Simulation summary

LaZn2Ge2 [P4/nmm, No. 129] was studied in r²SCAN, where its field gradient Vzz (La) equals 2.33 ×10²¹ V/m², its field gradient's asymmetry (La) equals 0.00, its quadrupole coupling size (La) equals 11.6 MHz and its highest NQR line (La) equals 2.49 MHz.

Y2RhPtAl4 [Amm2, No. 38] was studied in r²SCAN, where its colour CIELAB (L*) equals 78, its colour CIELAB (a*) equals 0.00, its colour CIELAB (b*) equals 5 and its colour CIELAB (C*) equals 5.

V2Rh3Pt3 [P-6m2] was studied in r²SCAN, where its unscreened plasma energy of free electrons equals 3.68 eV, its least unscreened plasma energy over polarisations equals 3.56 eV, its sunlight absorbed by an opaque piece equals 32 %, its daylight through a 10 nm film equals 6 %, its width of hyperbolic range equals 0.00 eV and its mean interband ε2 from 800 to 2500 nm equals 55.

the cubic CdSe(110)/cubic Gd3Ga5O12(110) interface was studied in r2SCAN+rVV10, where its work of separation equals 1.27 J/m², its shortest distance across equals 2.18 Å and its interface dipole equals 1.62 eV.

Within r²SCAN, Ca23Hf4GeO32 [Cm] is found to have a volume of 14.5 Å³ per atom.

Within HSE06+SOC, p-type conduction in Li2ZnSnS4 [Pc, No. 7] is found to have a highest power factor over relaxation time (with a coefficient of at least 100 microvolt per K, 300 K) of 9.9 ×10¹⁰ W/(m K² s).

Within r²SCAN, MgPd2ZnAl2 [P-3m1, No. 164] is found to have an interband ε2 (0.5 eV) of 62, an interband ε2 (0.75 eV) of 31, an interband ε2 (1 eV) of 20, an interband ε2 (1.25 eV) of 18, an interband ε2 (1.5 eV) of 15 and an interband ε2 (2 eV) of 17.

Co5Al4Si [P4/mmm, No. 123] was studied in WC, where its density of states within about 0.2 eV of the Fermi level equals 0.541 states/eV per atom, its spin polarisation near the Fermi level equals 21.82 % and its largest spin moment on one atom equals 0.454 μB.

CsLiLa2Te4 [Cmcm, No. 63] was studied in r2SCAN+rVV10, where its formation energy equals -1.69 eV per atom.

MgSc2TaS6 [P-1] was studied in r2SCAN+rVV10, where its magnetic moment equals 0.00 μB per atom.

Within r2SCAN+rVV10, CsKGeTeS2 [C2/m] is found to have an energy above hull of 13 meV/atom, a cohesive energy of 3.41 eV/atom, a density of 3.58 g/cm³ and a formation energy with spin-orbit coupling of -1.009 eV/atom.

K2NaNpBr6 [P2_1/c, No. 14] was studied in r2SCAN+U, where its magnetisation equals 0.14 T.

SrCa2WN4 [Pbca, No. 61] was studied in HSE, where its calculated band gap equals 3.71 eV.

Within r²SCAN, AuIn2S [R-3m, No. 166] is found to have a nearest neighbours (In–S) of 2.80 Å and a nearest neighbours (Au–In) of 2.83 Å.

double perovskite Lu2NiMnO6 was studied in r2SCAN+U (remark: without scattering by spins), where its lattice thermal conductivity along a at 300 K by the Boltzmann equation in r2SCAN+U equals 6.45 W/(m K), its lattice thermal conductivity along b at 300 K by the Boltzmann equation in r2SCAN+U equals 6.79 W/(m K), its lattice thermal conductivity along c at 300 K by the Boltzmann equation in r2SCAN+U equals 6.01 W/(m K), its lattice thermal conductivity in its best direction at 300 K by the Boltzmann equation in r2SCAN+U equals 6.79 W/(m K) and its mean lattice thermal conductivity with one isotope of each element at 300 K by the Boltzmann equation in r2SCAN+U equals 6.45 W/(m K).

TiVF6 [Fm-3m] was studied in r2SCAN+U, where its mean spins with what they induce (V) equals 3 μB.

HfZrS2Se2 [Cm, No. 8] was studied in HSE06+D3, where its lowest optical phonon at the zone centre (negative if imaginary) equals 61.42 cm⁻¹.

Within mBEEF, Mg2Ga2Al3 (100) [C2/m, No. 12] (14.2 Å film) is found to have a work function of 4.16 eV.

Within r2SCAN+D3(BJ), C2H8Cl2N4O2Zn [P-1] is found to have a calculated band gap of 5.46 eV.

Within HSE, YAu3Ga2 (001) [C2/m, No. 12] (12.7 Å film) is found to have a calculated band gap of 0.00 eV.

Within HSE, NaBaHfSbO6 [F-43m, No. 216] is found to have a calculated band gap of 5.36 eV.

La2YCu6 [P6/mmm, No. 191] was studied in r²SCAN, where its mean Bader basin volume (La) equals 22.1 Å³, its mean Bader basin volume (Y) equals 16.6 Å³ and its mean Bader basin volume (Cu) equals 19.5 Å³.

MgSiN2 [Cm] was studied in vdW-DF-cx (remark: doubtful: it includes the strain energy of another functional's geometry), where its formation energy equals -1.29 eV per atom.

Within r²SCAN, Na2SeS3 [P21/c] is found to have a mean Bader basin volume (Na) of 9.6 Å³, a mean Bader basin volume (Se) of 21.6 Å³ and a mean Bader basin volume (S) of 34.6 Å³.